Within DFT-r2SCAN, NaAgHgGeSSe$_{3}$ [No. 1] is found to have a lowest optical phonon at the zone centre (negative if imaginary) of 24.54 cm⁻¹.

Within DFT-PBEsol, LiFeF6 [R-3] (+1.8% shear strain between [0001] and [11-20]) is found to have a lowest optical phonon at the zone centre (negative if imaginary) of 80.66 cm⁻¹.

MnP-type PtGe [No. 62] ((001)-plane biaxial strain: +1.5%) was studied in DFT-r2SCAN, where its lowest optical phonon at the zone centre (negative if imaginary) equals 25.31 cm⁻¹.

Within DFT-PBEsol, Ta$_{4}$Ge$_{3}$Sn [No. 160] is found to have a lowest optical phonon at the zone centre (negative if imaginary) of 13.41 cm⁻¹.

Sc$_{6}$InBi$_{2}$S$_{3}$ [No. 12] was studied in DFT-r2SCAN, where its lowest optical phonon at the zone centre (negative if imaginary) equals 37.18 cm⁻¹.

YAgGe [No. 186] was studied in DFT-PBEsol, where its lowest optical phonon at the zone centre (negative if imaginary) equals 91.88 cm⁻¹.

Hf$_{5}$Cr [No. 65] was studied in DFT-PBEsol, where its lowest optical phonon at the zone centre (negative if imaginary) equals -101.7 cm⁻¹.

CaGaAlS4 [P4/nbm] was studied in PET-OMAD-S (machine-learned potential), where its lowest optical phonon at the zone centre (negative if imaginary) equals 86.98 cm⁻¹.

Within DFT (LDA), Ba2CaSe3 [P-3m1] is found to have a lowest optical phonon at the zone centre (negative if imaginary) of 66.72 cm⁻¹.

B19 MoIr (ε = -3% along [001], all other strain components zero) was studied in DFT-r2SCAN, where its lowest optical phonon at the zone centre (negative if imaginary) equals 91.82 cm⁻¹.

Within DFT-r2SCAN, In2O3 [C2/m] (-3% uniaxial strain along [100]) is found to have a lowest optical phonon at the zone centre (negative if imaginary) of 61.23 cm⁻¹.

Ca3GeO5 [P-43m] was studied in rigid-ion Morse (force field), where its lowest optical phonon at the zone centre (negative if imaginary) equals 136.5 cm⁻¹.

Within DFT-HSE06, Sc$_{2}$TeS [No. 160] is found to have a lowest optical phonon at the zone centre (negative if imaginary) of 144.7 cm⁻¹.

half-Heusler ZrPtSn (under uniaxial strain of -1.5% in the [001] direction) was studied in DFT-r2SCAN, where its lowest optical phonon at the zone centre (negative if imaginary) equals 166.5 cm⁻¹.

Within DFT-PBEsol, InGa$_{5}$PAs$_{5}$ [No. 25] is found to have a lowest optical phonon at the zone centre (negative if imaginary) of 44.81 cm⁻¹, a mean lattice thermal conductivity at 300 K of 16.85 W/(m K) and a mean lattice thermal conductivity at 300 K with a single isotope of each element of 17.02 W/(m K).

Li$_{2}$RaGeSe$_{4}$ [No. 121] ((001)-plane biaxial strain: -0.8%) was studied in DFT-PBEsol, where its lowest optical phonon at the zone centre (negative if imaginary) equals 51.47 cm⁻¹.

YNbN$_{2}$ [No. 194] ((0001)-plane biaxial strain: +1.5%) was studied in DFT-r2SCAN, where its lowest optical phonon at the zone centre (negative if imaginary) equals 112.8 cm⁻¹.

Within SevenNet-0 (machine-learned potential), CdPtNiPb [No. 216] is found to have a lowest optical phonon at the zone centre (negative if imaginary) of 34.53 cm⁻¹.

Within DFT-PBEsol, KLuO$_{2}$ [No. 194] is found to have a lowest optical phonon at the zone centre (negative if imaginary) of 40.91 cm⁻¹, a mean electronic relative permittivity of 3.747, a mean lattice thermal conductivity at 300 K of 10.34 W/(m K), a lattice thermal conductivity across the c axis at 300 K of 13.39 W/(m K), a lattice thermal conductivity along the c axis at 300 K of 4.217 W/(m K) and a mean lattice thermal conductivity at 300 K with a single isotope of each element of 10.40 W/(m K).

Within DFT-PBEsol, TiRh2 [Cmmm] (+0.5% biaxial strain in the (001) plane) is found to have a lowest optical phonon at the zone centre (negative if imaginary) of 107.3 cm⁻¹.

NiSe [No. 166] was studied in rVV10, where its lowest optical phonon at the zone centre (negative if imaginary) equals 99.50 cm⁻¹.

Mg$_{2}$Zn$_{3}$S$_{4}$Se [No. 44] was studied in DFT-PBEsol, where its lowest optical phonon at the zone centre (negative if imaginary) equals 47.48 cm⁻¹.

K2NaNbO4 [I-4] was studied in DFT-PBEsol, where its lowest optical phonon at the zone centre (negative if imaginary) equals 84.75 cm⁻¹, its mean electronic relative permittivity equals 2.655, its long-wavelength refractive index (mean over directions) equals 1.629 and its birefringence (extraordinary less ordinary index) equals -0.016.

Within DFT-HSE06, Sc2RuPt [P4/mmm] (+2% biaxial strain in the (100) plane) is found to have a lowest optical phonon at the zone centre (negative if imaginary) of 122.7 cm⁻¹.